Calculated properties

| compound | symmetry | case | functional | remark | result |
|---|---|---|---|---|---|
| tetragonal intermetallic PdCu6Ag | No. 123 | - | DFT-r2SCAN | metallic, and in good metals electrons carry most of the heat | B/G ratio 2.78; longitudinal wave speed cL 4.85 km/s; shear sound velocity 2.39 km/s; vm 2.69 km/s; Debye temperature θD 343 K; minimum lattice thermal conductivity 0.99 W/mK |
| orthorhombic lead copper oxide Pb2CuO3 | No. 71 | - | PBEsol+DMFT | - | largest lasting magnetic moment of any d shell in the paramagnetic regime 0.075 μB; maximum instantaneous local moment of a d shell 0.702 μB; ratio of the quasiparticle effective mass to the band mass 1.234 |
| rhombohedral zinc indium tin oxide ZnIn2SnO6 | No. 146 | temperature: 300 | Boltzmann equation in the hybrid HSE06 | - | average κL at 300 K (HSE06, BTE) 6.77 W/mK; HSE06 lattice thermal conductivity along the least conductive direction at 300 K 5.90 W/mK; lattice thermal conductivity anisotropy κ_max/κ_min at 300 K (HSE06) 1.22; average frequency-normalised phonon broadening at 300 K at the HSE06 level 2.4 %; ratio of coherences' conductivity κC to total lattice thermal conductivity at 300 K (Boltzmann equation, HSE06) 5.09 % |
| Ag2AuSn4 | C2/m | - | DFT-r2SCAN | - | real part of the relative permittivity at 633 nm -22; imaginary part of the dielectric function at 633 nm 21 |
| Mg2ZnSe2S | Cmc21 | F on Se's site | r2SCAN with HSE06 band edges | - | ε(0/+) − Ev 2.66 eV; Ec − ε(0/+) 0.88 eV |
| rhombohedral calcium zirconium phosphide CaZrP2 | No. 166 | - | DFT-PBEsol | without LO-TO splitting | highest-frequency Γ mode without LO–TO splitting 327 cm⁻¹ |
| amorphous YO (atomic ratio Y:O = 40:60) | - | Au-for-Y substitution (Au_Y), mean of the individual site values | DFT-r2SCAN | the same calculation in HSE06 failed its lab check; a learned potential made the glass | ε(0/+) − Ev 0.39 eV; ε(−/0) − Ev 1.89 eV; ε(2−/−) − Ev 1.37 eV; ε(2−/0) − Ev 1.63 eV |
| KYCuBr5 | C2/c | - | r2SCAN+rVV10 | - | centre of gravity of the occupied Br 4p states with respect to the top of the valence band -3.25 eV |
| SrRuO3 | Pnma | at 600 K | DFT-r2SCAN | - | κL 2.4 W/mK; isotopically pure lattice thermal conductivity 2.4 W/mK; lattice thermal conductivity at a crystallite size of 100 nm 2.1 W/mK; lattice component of thermal diffusivity 0.75 mm²/s; volumetric heat capacity at constant volume 3.23 MJ/(m³ K); specific-heat-weighted anharmonic phonon linewidth in percent of frequency 5.5 |
| orthorhombic BaTiOF4 | No. 57 | conduction-band electrons | r2SCAN + spin-orbit coupling | The electrons are so heavy that they may hop rather than move in bands, which the calculation assumes | thermoelectric power (TEP) at 300 K with doping of 1e+18 per cubic centimetre -756 uV/K; thermoelectric power (TEP) at 300 K with doping of 1e+19 per cubic centimetre -557 uV/K; thermoelectric power (TEP) at 300 K with doping of 1e+20 per cubic centimetre -358 uV/K; thermoelectric power (TEP) at 300 K with doping of 1e+21 per cubic centimetre -152 uV/K |
| orthorhombic intermetallic CaGa | No. 63 | - | linear response in r2SCAN | - | dimensionless e-ph coupling constant 0.60 |
| rhombohedral LiB2AsO6 | No. 148 | - | DFT-r2SCAN | - | valence-band hole effective mass within the ab plane 2.4 m_e; mh* along c 4.5 m_e |